DFT results

According to DD-RSH-CAM, Sb on Te's site in SrLaSbTe (R3m) has a (0/−) defect level above the top of the valence band of 0.03 eV and a (0/−) defect level below the bottom of the conduction band of 0.90 eV.
At the HSE06 hybrid DFT level, substitutional Mg on the Cu site (Mg(Cu)) in orthorhombic Cu2CdGeTe2Se2 (Fmm2) shows a (+/0) defect level above the top of the valence band of 0.59 eV and a (+/0) defect level below the bottom of the conduction band of 0.02 eV.
At the HSE06 hybrid DFT level, O at a substitutional site next to Sn at a substitutional site (O(C)–Sn(C)) in cubic carbon (C) (Fd-3m) shows a (−/2−) defect level above the top of the valence band of 4.35 eV and a (−/2−) defect level below the bottom of the conduction band of 0.95 eV.
According to DD-RSH-CAM, a native Se interstitial (Se(i)) in monoclinic Sr5SeS4 (C2/m) (remark: further charges may be stable) has a (2+/0) defect level above the top of the valence band of 0.86 eV, a (2+/0) defect level below the bottom of the conduction band of 3.21 eV, a (0/2−) defect level above the top of the valence band of 3.77 eV and a (0/2−) defect level below the bottom of the conduction band of 0.30 eV.
At the HSE06 hybrid DFT level, antisite N on the I sublattice (N(I)) in tetragonal thorium nitride iodide (ThNI) (P4/nmm) shows a (0/2−) defect level above the top of the valence band of 2.53 eV and a (0/2−) defect level below the bottom of the conduction band of 1.18 eV.
According to r2SCAN with HSE06 band edges, H in an interstitial position (H(i)) in open-framework silicon (Si24) has a (+/−) defect level above the top of the valence band of 0.63 eV and a (+/−) defect level below the bottom of the conduction band of 0.41 eV.
At the DD-RSH-CAM level, substitutional Zr on the Sc site (Zr(Sc)) in cubic calcium scandate (CaSc2O4) (Fd-3m) (remark: further charges may be stable) shows a (+/0) defect level above the top of the valence band of 6.54 eV and a (+/0) defect level below the bottom of the conduction band of 0.85 eV.
At the r2SCAN+rVV10 with HSE06 band edges level, interstitial Se in CdZnSe2 (P-4m2) shows a (+/0) defect level above the top of the valence band of 0.28 eV and a (+/0) defect level below the bottom of the conduction band of 1.56 eV.